DFT results

According to r2SCAN, F6Li2Nb in P-31m, No. 162 has a dE_g/dP of -10.2 meV/GPa, a calculated hydrostatic deformation potential of the gap (dE_g/dlnV) of 0.67 eV, a calculated direct band gap deformation potential ∂Eg,dir/∂ln V of 0.45 eV, a logarithmic derivative of the magnetic moment with respect to volume of 0.03 and a modulus of hydrostatic compression of 65.5 GPa.

According to r2SCAN, K4SnO4 in P-1 has a dE_g/dP of 61.0 meV/GPa, a calculated hydrostatic deformation potential of the gap (dE_g/dlnV) of -2.31 eV, a calculated direct band gap deformation potential ∂Eg,dir/∂ln V of -2.49 eV and a modulus of hydrostatic compression of 37.8 GPa.